Simulation summary

With DFT-r2SCAN, we obtain for Nb2Ir2GaSb (I-42d) (at 300 K) a lattice thermal conductivity κ_L of 19 W m-1 K-1, an isotopically pure κ_ph of 19 W m-1 K-1, a phonon thermal conductivity for a grain size of 100 nm of 9.6 W m-1 K-1, a lattice contribution to the thermal diffusivity of 9.0 mm²/s, a volumetric specific heat at constant volume of 2.06 MJ/(m³ K) and a heat-capacity-weighted anharmonic linewidth (% of frequency) of 0.30.